{"formula": "CaAg2PbSSe3", "sg": "P1", "xc": "PBEsol", "longest Se–X distance (X = first-shell neighbor) [Å]": 3.139}